Computed values

1. HfSn3O8 [Pm]: SevenNet-l3i5 (machine-learned potential) cell volume (12 atoms) 227.6 Å³
2. weissbergite (thallium antimony sulfide): DFT-r2SCAN cell volume (16 atoms) 448.0 Å³
3. GeBi2S2Te2 [R3m]: optB88-vdW cell volume (hexagonal axes, Z = 3) 622.2 Å³
4. LaUAs2 [P4/mmm]: DFT-r2SCAN cell volume 110.4 Å³, number of atoms in the cell 4
5. GaSF [P3m1]: SevenNet-l3i5+D3(BJ) (machine-learned potential) cell volume 58.36 Å³, number of formula units Z 1
6. Sr4YSe5 [I4/m]: r2SCAN+rVV10 cell volume (20 atoms) 571.4 Å³
7. Ca2ZnGe3 [P6/mmm]: DFT-r2SCAN cell volume 265.0 Å³, number of atoms in the cell 12
8. CaHe2TiF6 [Fm-3m]: SevenNet-l3i5 (machine-learned potential) cell volume (Z = 4) 575.9 Å³
9. Ba2PCl [R-3m]: DFT-PBEsol cell volume (hexagonal axes, 12 atoms) 407.1 Å³, volume per atom 33.92 Å³
10. actinium iodide (AcI3) [P63/m]: DFT-PBEsol cell volume (Z = 2) 324.3 Å³, volume per atom 40.53 Å³
11. Zr6CuSi2 [P-62m]: DFT-PBEsol cell volume 171.0 Å³, number of atoms in the cell 9
12. Ti2Ni3 [Cmcm]: MACE-MPA-0 (machine-learned potential) cell volume (Z = 4) 258.0 Å³
13. LaPd2Si [R-3m]: DFT-r2SCAN cell volume (hexagonal axes, 12 atoms) 241.8 Å³
14. rock-salt ScN [Fm-3m]: DFT (LDA) cell volume (8 atoms) 86.87 Å³
15. Ti2Ta5W [C2]: EAM (force field) cell volume (Z = 2) 281.5 Å³, volume per atom 17.59 Å³
16. SrCaCuO2F2 [Cmcm]: SevenNet-0 (machine-learned potential) cell volume 388.8 Å³, number of formula units Z 4
17. CsMgZnBO3Br2 [R3]: DFT-HSE06 cell volume (hexagonal axes, Z = 3) 685.6 Å³, volume per atom 25.39 Å³
18. Ta2Ni [Fddd]: DFT-PBE cell volume (Z = 16) 756.0 Å³
19. KAgAlF5 [Pmmm]: DFT-PBE cell volume (8 atoms) 126.4 Å³
20. HgInCl [F-43m]: vdW-DF2 cell volume (Z = 4) 452.2 Å³
21. La5Si3O13 [P63/m]: DFT-r2SCAN cell volume 598.5 Å³, number of atoms in the cell 42
22. NaNbS3 [R-3]: SOGGA11 cell volume (hexagonal axes) 743.0 Å³, number of formula units Z 6
23. K2DyTmSe4 [P2/m]: r2SCAN+rVV10 cell volume 224.0 Å³, number of atoms in the cell 8, volume per atom 28.00 Å³
24. FrCu3S2 [P-3m1]: r2SCAN+rVV10 cell volume (6 atoms) 163.5 Å³, volume per atom 27.25 Å³